formula; space group; system; expt.; method; result
tetragonal iron fluoride (FeF3); I4/mmm, No. 139; -; FeF3 (D0_12, R-3c): density 3.52 g/cm³; r2SCAN+U; mass density 3.45 g/cc
monoclinic mercury indium sulfide (HgIn2S4); P2_1/m, No. 11; -; HgIn2S4 (spinel, Fd-3m): density 5.79 g/cm³ (directly measured density); r2SCAN+rVV10; "mass density 5.37 g/cc; energy relative to competing phases 55 meV atom⁻¹; E_coh per atom 3.22 eV per atom"
tetragonal K2ZnSiO4; I-4, No. 82; -; -; DFT (r2SCAN); "mass density 3.40 g/cc; energy relative to competing phases -28 meV atom⁻¹; E_coh per atom 4.74 eV per atom"
rhombohedral Cu2Cr3SbS8; R-3m, No. 166; -; -; DFT (r2SCAN); "mass density 4.36 g/cc; energy relative to competing phases -23 meV atom⁻¹; E_coh per atom 3.94 eV per atom; density of states at the Fermi energy 0.03 per eV per atom"
cubic cesium manganese fluoride (Cs2MnF6); Fm-3m, No. 225; -; density 4.068 g/cm³ (K2PtCl6 type, X-ray density); r2SCAN+U; mass density 4.03 g/cc
LiNbN2; R-3m; -; -; r2SCAN+rVV10; "mass density 5.15 g/cc; energy relative to competing phases 26 meV atom⁻¹; E_coh per atom 5.64 eV per atom"
rhombohedral cesium gold arsenide (Cs3Au3As2); R-3m, No. 166; -; -; r2SCAN+rVV10; "mass density 7.32 g/cc; E_coh per atom 3.08 eV per atom"
hexagonal Ba3PN; P6_3/mmc, No. 194; -; -; r2SCAN+rVV10; "mass density 5.25 g/cc; energy relative to competing phases -2 meV atom⁻¹; E_coh per atom 3.98 eV per atom"
Na2IrB; P-3m1; -; -; DFT (r2SCAN); "mass density 5.22 g/cc; E_coh per atom 3.60 eV per atom; density of states at the Fermi energy 0.28 per eV per atom"
orthorhombic iron rhodium nitride (Fe6Rh2N); Cmmm, No. 65; -; -; DFT (r2SCAN); "mass density 8.37 g/cc; E_coh per atom 4.91 eV per atom; density of states at the Fermi energy 0.519 per eV per atom"
hexagonal rubidium copper sulfide (RbCuS); P6_3/mmc, No. 194; -; -; DFT (r2SCAN); "mass density 4.30 g/cc; energy relative to competing phases 74 meV atom⁻¹; E_coh per atom 3.34 eV per atom"
ScAgZnAsP; P3m1; -; -; DFT-PBE; "mass density 5.67 g/cc; energy relative to competing phases 100 meV atom⁻¹; E_coh per atom 3.41 eV per atom"
trigonal Cs3Ag(CN)2; P-3m1, No. 164; -; -; DFT (r2SCAN); "mass density 3.88 g/cc; energy relative to competing phases 131 meV atom⁻¹; E_coh per atom 3.95 eV per atom"
tetragonal PNCl2; I-42d, No. 122; -; PNCl2 (Pnma): density 1.98 g/cm³ (298 K); r2SCAN+D4; "mass density 2.11 g/cc; energy relative to competing phases 12 meV atom⁻¹"
rhombohedral thallium indium iodide (TlInI2); R-3m, No. 166; -; -; r2SCAN+rVV10; "mass density 5.71 g/cc; energy relative to competing phases 39 meV atom⁻¹; E_coh per atom 2.54 eV per atom"
ZnTe; F-43m; -; density 5.72 g/cm³ (zincblende, 300 K), cohesive energy 109 kcal/mol; r2SCAN+rVV10; "mass density 5.70 g/cc; E_coh per atom 2.63 eV per atom"
BaPb; P212121; -; -; DFT-PBE; "mass density 6.92 g/cc; energy relative to competing phases 44 meV atom⁻¹; E_coh per atom 2.97 eV per atom; density of states at the Fermi energy 0.06 per eV per atom"
tetragonal titanium selenide (Ti5Se4); I4/m, No. 87; -; -; DFT (r2SCAN); "mass density 5.63 g/cc; energy relative to competing phases -14 meV atom⁻¹; E_coh per atom 4.90 eV per atom; density of states at the Fermi energy 0.74 per eV per atom"
hexagonal niobium iron carbide (Nb2FeC); P6_3/mmc, No. 194; spin polarization neglected; -; DFT (r2SCAN); "mass density 8.01 g/cc; E_coh per atom 6.32 eV per atom; density of states at the Fermi energy 1.074 per eV per atom"
triclinic sodium iron molybdenum oxide (Na2Fe2MoO5); P-1, No. 2; -; -; r2SCAN+U; "mass density 5.02 g/cc; energy relative to competing phases 36 meV atom⁻¹"
Na2MoO4; Pc; -; Na2MoO4 (cubic, H1_1 type, Fd-3m): density 3.6 g/cm³; DFT (r2SCAN); "mass density 2.63 g/cc; E_coh per atom 4.90 eV per atom"
monoclinic GeCl2F2; P2_1/c, No. 14; -; -; r2SCAN+D4; "mass density 2.48 g/cc; energy relative to competing phases 17 meV atom⁻¹"
monoclinic strontium iron technetium oxide (Sr2FeTcO6); C2/m, No. 12; -; -; DFT (r2SCAN); "mass density 5.69 g/cc; energy relative to competing phases 32 meV atom⁻¹; E_coh per atom 5.49 eV per atom; density of states at the Fermi energy 0.32 per eV per atom"
cubic rubidium lithium molybdenum fluoride (Rb2LiMoF6); Fm-3m, No. 225; -; -; r2SCAN+U; "mass density 4.44 g/cc; energy relative to competing phases -23 meV atom⁻¹"